Calculated properties

With DFT (PBE), we obtain for Zn2GeP2Cl2 (C2) a cell volume of 343.1 Å³ and a number of formula units Z of 2. With DFT (r2SCAN), we obtain for Ir2W (Cmcm) a cell volume (Z = 4) of 175.6 Å³ and a volume per atom of 14.63 Å³. With r2SCAN+rVV10, we obtain for LaRaCl4 (C2/c) a conventional cell volume of 736.1 Å³, a number of formula units Z of 4 and a volume per atom of 30.67 Å³. Calculations on Bi2SnCd (I-42d) with DFT (r2SCAN) yield a volume of the conventional unit cell (16 atoms) of 612.1 Å³ and a volume per atom of 38.26 Å³. With hybrid DFT (HSE06), we obtain for WCo2Ge2 (I4/mmm) a volume of the conventional unit cell of 130.8 Å³ and a number of formula units Z of 2. With r2SCAN+rVV10, we obtain for Rb2YBiS4 (R-3m) a volume of the unit cell (hexagonal axes) of 663.4 Å³ and a number of atoms in the cell of 24. With WC, we obtain for Ca2C (Fm-3m) a unit cell volume of 240.5 Å³, a number of formula units Z of 4 and a volume per atom of 20.04 Å³. With DFT (r2SCAN), we obtain for GdRu2 (P63/mmc) a volume of the unit cell of 214.8 Å³ and a number of formula units Z of 4. With DFT (PBEsol), we obtain for Mo5N8 (Cmcm) a cell volume of 667.2 Å³ and a number of atoms in the cell of 52. Calculations on Nb6Co16Ge7 (Fm-3m) with DFT (r2SCAN) yield a unit-cell volume of 1467 Å³, a number of formula units Z of 4 and a volume per atom of 12.65 Å³. With DFT (PBEsol), we obtain for YLiRb2Br6 elpasolite (Fm-3m) a volume of the conventional unit cell of 1271 Å³, a number of formula units Z of 4 and a volume per atom of 31.77 Å³. Calculations on W3Mo3Al2 (R32) with DFT (PBEsol) yield a unit cell volume (hexagonal axes) of 360.8 Å³ and a number of formula units Z of 3.